Calculated properties

K2WCl6 [Fm-3m, #225]
functional: DFT-LDA
density of electronic states g(E) within roughly 0.2 eV on either side of the Fermi level: 0.871 states/eV per atom

ZrVC2 [R-3m]
functional: DFT (PBE)
density of electronic states g(E) within roughly 0.2 eV on either side of the Fermi level: 0.449 states/eV per atom
average v_F: 3.973 10⁵ m/s

Cd3In [Immm], -1.6% uniaxial strain along [100]
functional: PBE+D3(BJ)
density of electronic states g(E) within roughly 0.2 eV on either side of the Fermi level: 0.324 states/eV per atom
average v_F: 12.39 10⁵ m/s
axial stress under uniaxial loading (tensile positive): -1.613 GPa

hcp Gd [P63/mmc, #194]
functional: DFT (PBE)
remark: doubtful
density of electronic states g(E) within roughly 0.2 eV on either side of the Fermi level: 1.833 states/eV per atom
spin polarisation near the Fermi level: -36.05 %

Be2B [Fm-3m, #225], on the lattice of Be2C
functional: DFT (PBE)
density of electronic states g(E) within roughly 0.2 eV on either side of the Fermi level: 0.223 states/eV per atom
average v_F: 10.12 10⁵ m/s

AlCu [Pmmn]
functional: r2SCAN meta-GGA
density of electronic states g(E) within roughly 0.2 eV on either side of the Fermi level: 0.222 states/eV per atom
average v_F: 8.660 10⁵ m/s
direction-averaged Drude plasma frequency: 6.613 eV
mean ρ_0 × λ over crystal directions: 12.24 10⁻¹⁶ Ω m²

bcc Rb
functional: optB88-vdW
density of electronic states g(E) within roughly 0.2 eV on either side of the Fermi level: 0.799 states/eV per atom
average v_F: 7.589 10⁵ m/s

TiZr2N3 [P-3m1, #164], on the lattice of HfZr2N3
functional: WC
density of electronic states g(E) within roughly 0.2 eV on either side of the Fermi level: 0.368 states/eV per atom

AuGa2 [Fm-3m, #225]
functional: DFT (PBEsol)
density of electronic states g(E) within roughly 0.2 eV on either side of the Fermi level: 0.304 states/eV per atom
average v_F: 11.28 10⁵ m/s
direction-averaged Drude plasma frequency: 7.622 eV
mean ρ_0 × λ over crystal directions: 10.25 10⁻¹⁶ Ω m²

TaRu2Al [P4/mmm]
functional: AM05
density of electronic states g(E) within roughly 0.2 eV on either side of the Fermi level: 0.214 states/eV per atom
average v_F: 4.918 10⁵ m/s

SrAg5 [P6/mmm, #191]
functional: r2SCAN meta-GGA
density of electronic states g(E) within roughly 0.2 eV on either side of the Fermi level: 0.399 states/eV per atom
direction-averaged Drude plasma frequency: 6.478 eV
Drude ħω_p (ab-plane component): 5.357 eV
intraband plasma energy for polarisation parallel to the c axis: 8.276 eV
mean ρ_0 × λ over crystal directions: 11.95 10⁻¹⁶ Ω m²
ab-plane ρ × λ: 15.84 10⁻¹⁶ Ω m²

MoPt2-type VNi2
functional: DFT (PBEsol)
density of electronic states g(E) within roughly 0.2 eV on either side of the Fermi level: 0.842 states/eV per atom
average v_F: 3.530 10⁵ m/s
Hill shear modulus: 99.00 GPa
E_Hill: 260.8 GPa
VRH Poisson's ratio: 0.317
longitudinal wave velocity of the polycrystalline aggregate: 6.598 km/s